Simulation summary

Within r²SCAN, Sc2Mg2IrIn6 in P4/mmm, #123 is found to have an energy above hull of 18 meV/atom, a cohesive energy of 3.41 eV/atom, a states at Fermi level of 0.33 per eV per atom, an unenhanced Sommerfeld coefficient of 8.6 mJ/(mol K²), a density of 7.08 g/cm³ and a formation energy with spin-orbit coupling of -0.409 eV/atom.